Computed values

| compound | space group | functional | result |
|---|---|---|---|
| Ta2WOs3Si3 | Ima2 | DFT-PBE | volume of the unit cell (36 atoms) 531.0 Å³; volume per atom 14.75 Å³ |
| Zn2RhTa | Cmm2 | DFT-PBEsol | cell volume V (Z = 2) 116.4 Å³ |